## Al3As6GaIn3Sb (Cm, #8)
SevenNet-l3i5 (machine-learned potential) results
highest zone-centre vibration of the computed cell: 322.9 cm⁻¹
energy of mixing from In3Ga4SbAs6 and In3Al4SbAs6 in the Cm structure: -5.511 meV/atom